[r²SCAN] CdHg3ZnSe5 [Imm2]: maximum first-shell Cd–neighbour separation r_max = 2.647 Å